Simulation summary

Calculations on Hf$_2$TiS$_6$ (C2/m) with HSE06+SOC yield a Seebeck coefficient α at 600 K without doping of 134 uV/K and a Seebeck coefficient α at 900 K without doping of 129 uV/K.
Calculations on Gd$_3$TaO$_7$ (P$\bar{1}$) with r2SCAN meta-GGA yield a ΔE$_{hull}$ of 0.0 meV atom⁻¹, an E$_{coh}$ of 7.26 eV atom⁻¹, a density of 8.39 g/cm³ and a ΔH$_f$ (incl. SOC) of -3.629 eV atom⁻¹.
With r2SCAN+SOC, we obtain for valence-band holes in high-temperature Ba$_3$Y(BO$_3$)$_3$ (remark: The holes are so heavy that they may hop rather than move in bands, which the calculation assumes) a Seebeck coefficient at 300 K and a carrier concentration of 1e+18 cm⁻³ of 766 uV/K, a Seebeck coefficient at 300 K and a carrier concentration of 1e+19 cm⁻³ of 568 uV/K, a Seebeck coefficient at 300 K and a carrier concentration of 1e+20 cm⁻³ of 370 uV/K and a Seebeck coefficient at 300 K and a carrier concentration of 1e+21 cm⁻³ of 169 uV/K.
Calculations on K3ScTe3 (C2/m) with r2SCAN+rVV10 yield a formation enthalpy of -1.33 eV atom⁻¹.